Rb2K2O(O2) (Cmmm) / r2SCAN+rVV10 / theoretical E$_g$ (direct) 1.22 eV
silver gold selenide (Ag$_3$Au$_5$Se$_4$) (P1, no. 1) / GGA-PBEsol / theoretical E$_g$ (direct) 0.70 eV
Cs2PaTaO6 (No. 225) / HSE / theoretical E$_g$ (direct) 4.63 eV
potassium tetraselenoantimonate (R3c, no. 161) / HSE / theoretical E$_g$ (direct) 2.45 eV
Li4CuZnO4 (Pmm2) / r²SCAN / theoretical E$_g$ (direct) 1.57 eV
SrPbMgS4 (I-4) / r²SCAN / theoretical E$_g$ (direct) 1.75 eV
potassium niobium phosphide (K$_2$NbP$_2$) (Ibam, no. 72) / HSE / theoretical E$_g$ (direct) 0.82 eV
AuSiAs (Cc, no. 9) / HSE / theoretical E$_g$ (direct) 0.80 eV
LiSiBO4 (I-4) / HSE / theoretical E$_g$ (direct) 9.10 eV
ordered SrSe$_{0.5}$S$_{0.5}$ (R$\bar{3}$m, no. 166) / HSE / theoretical E$_g$ (direct) 3.74 eV
calcium palladium bromide (Ca$_2$PdBr$_6$) (C2/m, no. 12) / HSE / theoretical E$_g$ (direct) 1.97 eV
thallium bismuth fluoride (TlBiF$_6$) (R$\bar{3}$, no. 148) / HSE / theoretical E$_g$ (direct) 3.12 eV
CsSrBi intermetallic (Pnma, no. 62) / HSE / theoretical E$_g$ (direct) 1.50 eV
potassium disulfide (Immm, no. 71) / HSE / theoretical E$_g$ (direct) 2.94 eV
Sc$_2$CS (R$\bar{3}$m, no. 166) / HSE / theoretical E$_g$ (direct) 1.09 eV
AlTiO3(OH) (No. 6) / r²SCAN / theoretical E$_g$ (direct) 2.98 eV